Simulation summary

V4O3F9 [P1] / r²SCAN+U / E_above_hull 1 meV/atom / mass per unit volume 3.49 g/cm3
AsBrCaSr [R3m] / r²SCAN+rVV10 / E_above_hull 12 meV/atom / E_coh 3.99 eV per atom / mass per unit volume 3.89 g/cm3
Br6Fr2MoNa [Fm-3m] / r²SCAN+U+rVV10 / E_above_hull 0.0 meV/atom / mass per unit volume 5.22 g/cm3 / formation energy with SOC -1.572 eV per atom
ClLa3O8Si2 [C2/c] / r2SCAN / E_above_hull 0.0 meV/atom / E_coh 6.73 eV per atom / mass per unit volume 5.08 g/cm3
Sc(HPO4)(H2PO4)·H2O [P2_1/c] / r2SCAN / E_above_hull 14 meV/atom / E_coh 4.88 eV per atom / mass per unit volume 2.41 g/cm3
CaCd2P2 [P-3m1] / r2SCAN / E_above_hull 0.0 meV/atom / E_coh 2.92 eV per atom / mass per unit volume 4.84 g/cm3 [observed: density = 4.87 g/cm³ (CaAl2Si2 type, X-ray density, X-ray diffraction)]
C10H8O4 [P-1] / r²SCAN+rVV10 / E_above_hull 206 meV/atom / E_coh 5.25 eV per atom / mass per unit volume 1.67 g/cm3
Cs6AtBr5 [C2/m] / r²SCAN+rVV10 / E_above_hull 49 meV/atom / mass per unit volume 3.96 g/cm3 / formation energy with SOC -1.916 eV per atom
AgVO3 (silver vanadium trioxide) [Cmcm] / r2SCAN / E_above_hull 61 meV/atom / E_coh 5.01 eV per atom / mass per unit volume 4.14 g/cm3 [observed: AgVO3 (orthorhombic): density = 5200 kg/m³]
AsN [C2/m] / r²SCAN+rVV10 / E_above_hull 24 meV/atom / E_coh 3.93 eV per atom / mass per unit volume 3.13 g/cm3
MgCr2S4 [Fd-3m] / r2SCAN / E_above_hull 0.0 meV/atom / E_coh 4.18 eV per atom / mass per unit volume 3.23 g/cm3
GaHSe [Cm] / r²SCAN+rVV10 / E_above_hull 13 meV/atom / E_coh 3.13 eV per atom / mass per unit volume 3.90 g/cm3
CaCl9Cs3Ge2 [P-3m1] / r²SCAN+rVV10 / E_above_hull 28 meV/atom / E_coh 3.57 eV per atom / mass per unit volume 3.37 g/cm3
O12Pu3Tl2Zn [C2/m] / r2SCAN / E_above_hull 124 meV/atom / E_coh 4.82 eV per atom / mass per unit volume 7.53 g/cm3 / formation energy with SOC -2.138 eV per atom
O6Rb3ScY2 [C2/m] / r2SCAN / E_above_hull 13 meV/atom / E_coh 5.57 eV per atom / mass per unit volume 4.90 g/cm3
FeO6SrTe [C2] / r²SCAN+U / E_above_hull 17 meV/atom / mass per unit volume 4.93 g/cm3 / formation energy with SOC -1.822 eV per atom
Ag2BiF6 [C2/m] / r2SCAN / E_above_hull 70 meV/atom / E_coh 3.28 eV per atom / mass per unit volume 5.99 g/cm3 / formation energy with SOC -1.733 eV per atom
KP2ScSe7 [C2] / r²SCAN+rVV10 / E_above_hull 0.0 meV/atom / E_coh 3.60 eV per atom / mass per unit volume 3.70 g/cm3
Tl3Y2SbSe6 [C2/m] / r²SCAN+rVV10 / E_above_hull 3 meV/atom / E_coh 4.10 eV per atom / mass per unit volume 6.73 g/cm3 / formation energy with SOC -1.160 eV per atom
C12H16O3S [P21] / r²SCAN+rVV10 / E_above_hull 191 meV/atom / E_coh 4.63 eV per atom / mass per unit volume 1.43 g/cm3
Bi2MnO6Sc [C2/c] / r²SCAN+U / E_above_hull 33 meV/atom / mass per unit volume 7.80 g/cm3 / formation energy with SOC -2.064 eV per atom
Br2Rb2Se2U [I4/mmm] / r²SCAN+rVV10 / E_above_hull 66 meV/atom / E_coh 4.01 eV per atom / mass per unit volume 4.62 g/cm3 / formation energy with SOC -1.716 eV per atom
Gd2O5PdSr [P4/mbm] / r2SCAN / E_above_hull 39 meV/atom / E_coh 6.00 eV per atom / mass per unit volume 7.85 g/cm3
AgF4OV [P2_1/c] / r2SCAN / E_above_hull 0.0 meV/atom / E_coh 4.45 eV per atom / mass per unit volume 4.56 g/cm3
Cu2FeO4Sc [P-3m1] / r²SCAN+U / E_above_hull 26 meV/atom / mass per unit volume 5.01 g/cm3
Br6InNpPb [P-31c] / r²SCAN+rVV10 / E_above_hull 71 meV/atom / E_coh 3.49 eV per atom / mass per unit volume 5.08 g/cm3 / formation energy with SOC -1.257 eV per atom
Rb2CoCl4 [Pnma] / r²SCAN+U+rVV10 / E_above_hull 1 meV/atom / mass per unit volume 3.01 g/cm3
SrCu(OH)4·H2O [P2/c] / r²SCAN+U / E_above_hull 7 meV/atom / mass per unit volume 3.13 g/cm3
Tl3AcSc2Te6 [C2/m] / r²SCAN+rVV10 / E_above_hull 34 meV/atom / E_coh 4.00 eV per atom / mass per unit volume 6.91 g/cm3 / formation energy with SOC -1.098 eV per atom
LaRbTe3Zn [Cmcm] / r²SCAN+rVV10 / E_above_hull 14 meV/atom / E_coh 3.70 eV per atom / mass per unit volume 5.14 g/cm3 / formation energy with SOC -1.321 eV per atom
Ba2LaO6Pu [P2_1/c] / r²SCAN+U / E_above_hull 0.0 meV/atom / mass per unit volume 7.18 g/cm3
TaOBrCl2 [C2/m] / r²SCAN+rVV10 / E_above_hull 0.0 meV/atom / E_coh 5.00 eV per atom / mass per unit volume 4.86 g/cm3 / formation energy with SOC -1.936 eV per atom